* CaPdH2 (space group P4/mmm, #123): PBEsol resistivity at 300 K of a square wire 8 nm wide 9.8 μΩ cm
* Zr2NH (space group P3m1, #156): PBEsol resistivity at 300 K of a square wire 8 nm wide 40.9 μΩ cm
* Nb3Au2 (space group I4/mmm): PBEsol resistivity at 300 K of a square wire 8 nm wide 34.2 μΩ cm
* ScVGeH (space group I4/mmm, #139): PBEsol resistivity at 300 K of a square wire 8 nm wide 34.6 μΩ cm